DFT results

H₂ILaO₂ in P2₁/m by r2SCAN => avg. Bader charge (La) 2.20 e, avg. Bader charge (O) -1.32 e, avg. Bader charge (H) 0.57 e, avg. Bader charge (I) -0.69 e
Ge₃Si₂ in Imm2, neutral vacancy on the germanium sublattice (site 3 of 6), 30-atom supercell, Ge-rich conditions by rev-vdW-DF2 (remark: doubtful: it includes the strain energy of another functional's geometry) => ΔEf 2.58 eV
Ce₂EuO₆Ra in Pmc2₁ by r2SCAN => formation energy from the elements -3.39 eV per atom
Cu2ScInO4 in P-3m1, In vacancy, in the growth that favours it most by r²SCAN with HSE06 band edges (remark: further charges may be stable) => formation energy E_f of the defect with charge -2 for a Fermi level at the top of the valence band 5.97 eV, formation energy E_f of the defect with charge -3 for a Fermi level at the top of the valence band 7.11 eV
CuHTe in P2₁3 by HSE06 => calculated minimum direct band gap 2.23 eV
B₂Ni₃Rh₂ in C2/m by r2SCAN => modulus of rigidity (G) 80.5 GPa, modulus of elasticity in tension 218 GPa, Poisson ratio 0.36, calculated density 9.55 g/cm^3, bulk modulus 252 GPa
HfNbTa₁₄ in Cmmm by r2SCAN => second-order elastic constant C44 52.6 GPa, second-order elastic constant C55 66.0 GPa, second-order elastic constant C66 72.6 GPa
HfCr2CP in Cmcm by r2SCAN => saturation magnetisation μ_0M_s 0.13 T, spin polarization at EF -5 %
orthorhombic NiGe(001)/hexagonal GaN(112̄0) interface by r²SCAN+rVV10 => shortest film–substrate distance 1.90 angstrom, interface dipole potential step ΔV -0.15 eV
C₁₄H₁₂Cl₂N₂ in P2₁/c by r²SCAN+rVV10 => avg. Bader charge (C) 0.06 e, avg. Bader charge (H) 0.06 e, avg. Bader charge (N) -0.51 e, avg. Bader charge (Cl) -0.23 e
BaBi₄In in F4̄3m by LDA (remark: doubtful) => density of states within about 0.4 eV of the Fermi energy 0.577 states/eV per atom
DyK₃Se₆Tb₂ in C2/m by r²SCAN+rVV10 => conduction-band density-of-states effective mass 1.3 m_e, 300 K effective density of conduction-band states NC 3.9e+19 cm⁻³, gap to the next-higher conduction band 0.39 eV, mh* 0.69 m_e, hole density-of-states effective mass 1.3 m_e, valence band effective density of states Nv at 300 K 3.9e+19 cm⁻³
AuPd₆Te in Fm3̄m by r2SCAN => unscreened Drude plasma energy 3.58 eV, lowest plasmon excitation energy 21.57 eV, localized surface plasmon resonance quality factor −ε1/ε2 at 633 nm 0.26, solar absorptance of an opaque sample 37 %, T_lum (film thickness 10 nm) 22 %, average interband ε₂ between 800 and 2500 nm 52
Im-3m K(110) on Pbam Bi2Al4O9(001) by r²SCAN+rVV10 (remark: this method failed a lab check: work of separation) => work of interfacial separation 1.13 J m-2
Mo2Rh5Pt5 in C2/m by r2SCAN => R(450 nm) 74 %, R(550 nm) 75 %, R(633 nm) 75 %, R(650 nm) 75 %
Ca2GeO4 in Pnma, temperature: 300 by HSE06 => maximum directional lattice thermal conductivity κ_lat at T = 300 K (BTE with HSE06 force constants) 7.45 W/(m K), directionally averaged lattice thermal conductivity κL of the isotopically pure crystal at 300 K from the HSE06 phonon BTE 6.51 W/(m K), 4ph share of the total scattering rate of heat-carrying phonons at 300 K (HSE06 phonon BTE) 3.0 %, Λ at κ_cum/κL = 0.5 (HSE06 phonon BTE, 300 K) 42.3 nm, lattice contribution to the a-axis thermal conductivity at 300 K (HSE06 + BTE) 4.67 W/(m K), κ_lat along the b axis at 300 K from the phonon Boltzmann equation in HSE06 7.08 W/(m K); vs experiment: Ca2GeO4 (cunyite, Pnma): thermal conductivity = 0.03 W/(cm K) (298 K, Cr4+-doped laser crystal)
Br₆CuInRb in P1 by r²SCAN+rVV10 => formation energy from the elements -1.00 eV per atom
MnO₈Sr₆ in Fm3̄m by r²SCAN+U => energy above the ground-state hull 98 meV/atom, calculated density 4.71 g/cm^3
Ba₅InSi₂ in I4/mcm by r2SCAN => principal EFG component Vzz at the In site -9.55 ×10²¹ V/m², quadrupole asymmetry parameter for indium 0.00, In quadrupolar coupling magnitude 178 MHz, highest pure quadrupole resonance frequency of indium 29.7 MHz, principal EFG component Vzz at the Si site 2.19 ×10²¹ V/m², quadrupole asymmetry parameter for silicon 0.11
BiCsP₂S₆ in P2₁ by r²SCAN+rVV10 => per-atom electron population of the occupied S(3p) states 4.6, band center ε_3p − E_VBM of occupied S states -1.98 eV
Cu₂Te₃Ti in C2/m, cobalt at the copper position, 4i, frac. coords. 0.05 0 0.15, growth conditions minimizing the defect's E_form by r²SCAN with HSE06 band edges => formation energy E_f of the defect with charge 0 for a Fermi level at the top of the valence band 0.13 eV, formation energy E_f of the defect with charge -1 for a Fermi level at the top of the valence band 0.69 eV
4H-silicon carbide, carbon-on-silicon antisite paired with scandium at the silicon position by HSE06 => magnetic moment (q = +1) 0 μB, magnetic moment (q = 0) 1 μB, magnetic moment (q = -1) 0 μB
Pt₅SbY in P4/mmm by r2SCAN => temperature coefficient of resistivity at 300 K 0.35 % per K, electrical resistivity at 77 K 3.5 uOhm cm, lowest 8 nm nanowire resistivity among the three axes at 300 K 49 uOhm cm, current-weighted MFP at 300 K 33 nm, τ_Drude (300 K) 36 fs, electron thermal conductivity ke at 300 K (WF law) 43 W/(m K)
calcium tellurate in Pbcn, nitrogen at the oxygen position (next to 2 Te), 1 out of 32 by mBEEF (remark: doubtful: it includes the strain energy of another functional's geometry) => substitutional energy 4.58 eV
Tl2CaO4 in Cmcm by r²SCAN shifted to the HSE06 gap => calculated absorption onset energy minus bandgap 0.98 eV, direct absorption edge (α = 10 μm⁻¹) 2.80 eV, direct optical absorption coefficient α at λ = 589 nm 2.5 per μm, ideal PCE at 0.5 μm absorber thickness (direct transitions only) 10.4 %
T2-Al₂C₂Mg, native aluminum interstitial by r²SCAN with HSE06 band edges (remark: further charges may be stable) => triple donor level (+3/+2) above Ev 1.28 eV, triple donor level (+3/+2) below Ec 1.21 eV, double donor level (+2/+1) above Ev 1.97 eV, double donor level (+2/+1) below Ec 0.53 eV, donor level (+1/0) above Ev 2.48 eV, donor level (+1/0) below Ec 0.01 eV
Mo₂NbReSe₈ in Pmm2, (010) in-plane biaxial strain of +3% by r²SCAN+rVV10 => volume 21.7 Å³ per atom
Rb₂S₄SbSc in P2/m by PBEsol => static dielectric constant 24.6
Hf6TiSb2 in P-62m by r2SCAN => volume 21.6 Å³ per atom
AgCeFr₂I₆ in Fm3̄m by r²SCAN+U => band center ε_5p − E_VBM of occupied I states -1.59 eV
I₂La₂Pb in P3̄m1 by r²SCAN shifted to the HSE06 gap + SOC => n(0) 3.64, clamped-ion dielectric permittivity ε(∞) 13.3, refractive index at a wavelength of 589 nm 2.68, zero-frequency electronic birefringence Δn(0) 0.920, birefringence Δn at 589 nm 0.811, direct absorption edge (α = 1 μm⁻¹) 0.55 eV
B₅H₂InO₁₀ in C2, positive charge carriers (holes) by r²SCAN + SOC (remark: The holes are so heavy that they may hop rather than move in bands, which the calculation assumes) => Seebeck coefficient S at T = 300 K and doping concentration 1e+18 cm⁻³ 789 μV K⁻¹, Seebeck coefficient S at T = 300 K and doping concentration 1e+19 cm⁻³ 591 μV K⁻¹, Seebeck coefficient S at T = 300 K and doping concentration 1e+20 cm⁻³ 393 μV K⁻¹, Seebeck coefficient S at T = 300 K and doping concentration 1e+21 cm⁻³ 195 μV K⁻¹